DFT (PBE) predicts that HfSiGe2 (space group P3m1) has a cell volume V (Z = 1) of 102.1 Å³.
r2SCAN meta-GGA predicts that Pt9AgGa2 (space group P4/mmm) has a cell volume V of 182.2 Å³ and a number of formula units Z of 1.
r2SCAN+rVV10 predicts that NbAt2Cl2 (space group No. 71) has a cell volume V (20 atoms) of 624.8 Å³.
PET-OMAD-S (machine-learned potential) predicts that Ge3SiO8 (space group No. 10) has a cell volume V of 108.2 Å³, a number of formula units Z of 1 and a volume per atom of 9.017 Å³.
HSE06 hybrid DFT predicts that Y2S2Se (space group No. 5) has a cell volume V of 544.6 Å³ and a number of formula units Z of 4.
r2SCAN meta-GGA gives Li7I6Br (space group No. 146) a cell volume V (hexagonal axes) of 1332 Å³ and a number of atoms in the cell of 42.
r2SCAN meta-GGA gives EuAs2O4 (space group No. 12) a cell volume V (28 atoms) of 523.3 Å³.
revPBE predicts that CuZn (space group R-3m) has a cell volume V (hexagonal axes, 6 atoms) of 80.41 Å³.